Calculated properties

At the r²SCAN with HSE06 band edges level, substitutional chlorine on the sulfur site (ClS) in gudmundite (FeSbS) shows a ZPL energy for electron capture by the +1 charge state of 0.67 eV, a reorganization energy for electron capture by the q = +1 defect of 0.17 eV, a mean phonon energy of the q → q − 1 electron-capture transition with q = +1 of 35 meV, a Huang–Rhys factor S (lower bound, electron capture, q = +1) of 4.8, a classical barrier for nonradiative electron capture in the +1 charge state of 0.37 eV and an E_em (radiative e⁻ capture, initial charge +1) of 0.50 eV.
At the r²SCAN with HSE06's shift level, melt-quenched amorphous Ta0.67Hf0.23Nb0.1O2.385 (remark: a learned potential made the glass) shows a calculated optical band gap (Tauc) of 4.516 eV and a real part of the refractive index at 633 nm of 2.087.
At the DFT-r2SCAN level, CaIn5O8 in F-43m shows a C11 of 177 GPa, a C12 of 120 GPa and a C44 of 53.0 GPa.
At the DFT-PBEsol level, MgHgZn2Te4 in P-4m2 (with the lattice vectors of CdHgZn2Te4) shows a calculated band gap of 0.7 eV.
At the DFT-r2SCAN level, YPt8P2 in C2/m (remark: metallic, and in good metals electrons carry most of the heat) shows an electronic thermal conductivity LσT at 300 K (Wiedemann–Franz) of 22 W/m·K, a Pugh's ratio B/G of 3.66, a longitudinal elastic wave velocity (v_l) of 4.11 km s⁻¹, a sound velocity v_T (shear mode) of 1.84 km s⁻¹, a mean sound velocity v_m of 2.07 km s⁻¹, a Debye temperature of 244 K and an amorphous limit of the lattice thermal conductivity of 0.68 W/m·K.
According to DFT-r2SCAN, Ca6Zn5In in Cmmm has an average Bader charge of Ca of 1.30 e, an average Bader charge of Zn of -1.25 e and an average Bader charge of In of -1.50 e.
At the r²SCAN+U level, Mg6NiMnO8 in P4/mmm (at 300 K) shows a heat-carrier mean free path (median) of 150 nm, a median group speed of heat-conducting phonon modes of 5.2 km s⁻¹ and a median relaxation time τ of the heat carriers of 34 ps.
According to DFT-r2SCAN, Y3Cu4Ga4 in Immm has a main component V_zz of the EFG tensor at Cu of -2.54 ×10²¹ V/m², an EFG asymmetry parameter η at the Cu site of 0.00, an abs(C_Q) for Cu of 13.5 MHz and a max. NQR freq. (Cu) of 6.77 MHz.
At the DFT-r2SCAN level, Sr2Pt4Si3 in I-4m2 shows a DOS at E_F with SOC of 0.58 per eV per atom.
At the DFT-r2SCAN level, Zr3Al4C6 in R-3m shows a ρλ product along the least favorable axis of 253 ×10⁻¹⁶ Ω m².
At the r²SCAN+rVV10 level, chalcopyrite LiInTe2 in I-42d shows a low-frequency dielectric constant of 9. Experiment gives it a static permittivity of 7.9 (tetragonal).
At the r²SCAN+rVV10 and r²SCAN level, KNdGeS4 in P2_1 shows a Froehlich coupling parameter of the electron polaron of 2.91, an E_b (electron polaron) of 85 meV, a Fröhlich α (holes) of 2.81, a polaron binding energy E_p (holes) of 84 meV and an averaged LO-phonon energy E_LO of 28 meV.
At the r²SCAN+rVV10 level, AgSb3 in R-3m shows a ħω_p (intraband, unscreened) of 7.86 eV, a minimum unscreened plasma energy over polarizations of 7.57 eV, a Q_LSP (−ε′/ε″) at 633 nm of 1.1, a fraction of incident sunlight absorbed by an opaque specimen of 18 %, a luminous transmittance T_lum for a 10 nm thin film of 13 % and a mean interband ε″ (800–2500 nm) of 57.
At the r²SCAN+U level, Rb2VO(P2O7) in Pnma shows a spin splitting between the valence band edges of 1.49 eV and an opposite-spin conduction band edge above the CBM of 0.71 eV.
According to DFT-r2SCAN, RhAg2Au8 in C2/m has an ε″ (interband, 3 eV) of 8.5 and an ε″ (interband, 5 eV) of 5.1.
According to DFT-HSE06, Mg2Mn2Te3Se in Fmm2 (remark: not the ground state) has a max. atomic spin moment m_s of 4.488 μ_B.
At the HSE06+D3 level, PtO2 in R-3m (remark: doubtful: two programs disagree under rVV10) shows a lattice constant c of 12.98 angstrom.
At the rVV10+SOC level, HfWSe2Te2 in P-6m2 shows a density of states within about 0.2 eV of the Fermi energy of 0.410 states/eV per atom.
According to DFT-r2SCAN, SrPd3Au9 in C2/m has a DOS at E_F with SOC of 0.34 per eV per atom.
At the r²SCAN+rVV10 level, melt-quenched amorphous CH (atomic ratio C:H = 50:50, ρ = 2.273 g/cm³) (remark: a learned potential made the glass; the glass is under strong stress) shows a cell pressure of 31.5 GPa.
At the DFT-r2SCAN level, Zr2Fe3Ga4 in Fmmm shows a d(log moment)/d(log volume) of 1.26 and a bulk modulus of 131 GPa.
At the DFT-r2SCAN level, RhSi4 in P3121 shows a mean interband ε″ (800–2500 nm) of 23.
At the DFT-PBEsol level, YbLa2O4I in P4/mmm shows an average volume per atom of 19 Å³ per atom.
According to PET-OMat-S (machine-learned potential), ScTiInAl in I4/mmm has a lowest optical-branch frequency at the BZ center (negative for an imaginary mode) of 108.2 cm^-1.